Zr7Ni3 (space group P63mc) by r2SCAN → density 6.91 g/cm³, energy above competing phases 12 meV/atom, cohesive energy 5.64 eV/atom, states at Fermi level 1.064 per eV per atom
Y5Sb4Se (space group Immm) by r2SCAN+rVV10 → electrons per atom (filled shells, Se 4p) 4.7, band centre from the Fermi level (filled shells, Se 4p) -4.65 eV
WCoSmNaO6 (space group P21) by r2SCAN+rVV10 → bulk modulus 150 GPa
amorphous 72.6ZrO2–27.4Ta2O5 (mol%) by r2SCAN+rVV10 (remark: a learned potential made the glass) → Cahill-Pohl minimum thermal conductivity at 300 K 0.92 W/(m K), Cahill-Pohl minimum thermal conductivity at high temperature 1.0 W/(m K), longitudinal speed of sound 4.92 km/s, transverse speed of sound 2.58 km/s
intermetallic TiIr2Cu (space group P4/mmm) by r2SCAN → states at the Fermi level per eV per atom of its element (Ti 3d) 0.27, states at the Fermi level per eV per atom of its element (Ir 5d) 1.06, states at the Fermi level per eV per atom of its element (Cu 3d) 0.44
RuO4 (space group C2/c), at 1.5 GPa by GW (G0W0@r2SCAN) → theoretical smallest direct gap 4.618 eV
intermetallic V3Cr (space group R-3m) by r2SCAN → Neel temperature 859 K, mean field temperature 1180 K, Curie Weiss temperature -1390 K, magnon bandwidth 717 meV, fastest magnon speed 210 km/s
lanthanum nickel zinc germanide (La2Ni6ZnGe) (space group C2/m) by r2SCAN → nearest neighbours (Ni–Ge) 2.34 Å, nearest neighbours (Ni–Ni) 2.36 Å, nearest neighbours (Ni–Zn) 2.41 Å, nearest neighbours (La–Ni) 3.02 Å
scandium gallium telluride (Sc3GaTe6) (space group Cmc21) by r2SCAN+rVV10 → hole mass (along a) 0.20 m_e, hole mass (along c) 0.89 m_e, hole mass (along b) 4.4 m_e
intermetallic Cr2Pd6Cu (space group Fmmm) by r2SCAN → volume 14.3 Å³/atom
α'-strontium orthosilicate (space group Pnma), CB electrons by r2SCAN+SOC → Seebeck coefficient at 600 K (doping 1e+18 per cm³) -480 μV/K, Seebeck coefficient at 600 K (doping 1e+19 per cm³) -285 μV/K, Seebeck coefficient at 600 K (doping 1e+20 per cm³) -115 μV/K
iron aluminum germanide (Fe6AlGe) (space group Cmmm) by r2SCAN → theoretical band gap 0.00 eV
magnesium zinc sulfide (Mg2ZnS3) (space group Cmc21) by r2SCAN+rVV10 → density 2.72 g/cm³, energy above competing phases 42 meV/atom, cohesive energy 3.83 eV/atom
intermetallic Ba4MgZn3 (space group P4/mmm) by r2SCAN → mean Bader charge (Ba) 1.00 e, mean Bader charge (Mg) -0.68 e, mean Bader charge (Zn) -1.10 e
intermetallic PtAl3 (space group P63/mmc) by SCAN (remark: doubtful) → density of states within about 0.2 eV of the Fermi level 0.390 states/eV per atom
InSbO4 (space group Cmmm), at 300 K by r2SCAN → cubic forces at classical thermal displacements percent of harmonic 13, four phonon percent of heat carrying phonons scattering 7, tunnelling percent of conductivity 1
intermetallic AgInGa5 (space group P4/mmm), (110) biaxial strain, ε = -1.2% by PBEsol → volume 19.5 Å³/atom
intermetallic BaMgPd2 (space group R-3m) by r2SCAN → states at the Fermi level per eV per atom of its element (Ba 5d) 0.55, states at the Fermi level per eV per atom of its element (Pd 4d) 0.12
SnCu2SrGeTe4 (space group Cm) by HSE06 → theoretical least direct gap 0.55 eV
CTi2 (space group P-3m1) by MACE-MPA-0 (machine-learned potential) → lowest optical phonon at the zone centre (negative if imaginary) 202.8 cm⁻¹
potassium cobalt oxide (KCoO2) (space group P4/nmm) by r2SCAN+rVV10 (remark: not the ground state) → magnetic moment 1.00 μB/atom
n-butane (C4H10) by SCAN0 → theoretical smallest direct gap 9.541 eV
magnesium ruthenium aluminum boride (Mg2Ru5AlB2) (space group P4/mbm) by r2SCAN → magnetic moment 0.30 μB/atom
Ga2GeO5 (space group Cmcm) by r2SCAN → magnetic moment 0.00 μB/atom
Ti6FeSb2 (space group P-62m) by r2SCAN → sizes of spin moments (with spin-orbit coupling, Fe) 1.49 μB, net spin moment (with spin-orbit coupling) 0.74 μB per formula unit
ErSi/Si(111), with B segregated at the interface by r2SCAN with HSE06 band edges (remark: this method failed its lab check; 4f levels left out) → electron barrier 0.49 eV, hole barrier 0.63 eV
francium potassium vanadium oxide (FrK2VO4) (space group I-42m) by r2SCAN+U → field gradient Vzz (V) 0.41 ×10²¹ V/m², field gradient's asymmetry (V) 0.00, quadrupole coupling size (V) 0.511 MHz, highest NQR line (V) 0.109 MHz, field gradient Vzz (O) 1.50 ×10²¹ V/m², field gradient's asymmetry (O) 0.84
RbTlWCl6 (space group P-31c) by r2SCAN+U+rVV10 → magnetic moment 0.00 μB/atom
PtSnSeS2 (space group C2/m) by AK13 → electron effective mass 0.94 m_e
intermetallic MgWRu2 (space group P4/mmm) by optB88-vdW → density of states within about 0.2 eV of the Fermi level 0.404 states/eV per atom, mean Fermi velocity 4.032 10⁵ m/s
TlClO3 (space group R3m) by r2SCAN (remark: signs depend on the cell's orientation) → Pockels coefficient (r51) 7.56 pm/V, Pockels coefficient (r13) 4.67 pm/V, Pockels coefficient (r22) -4.53 pm/V, Pockels coefficient (r33) -4.47 pm/V
Ba3FeIr2O9 (space group P63/mmc), (10-10) surface, ending in half a plane of Ba2Fe2 over O by r2SCAN → work function 3.40 eV